Computed values

Within r2SCAN, CsB3S5 [P1] (remark: without LO-TO splitting) is found to have a highest optical phonon frequency at Γ of 960 cm⁻¹.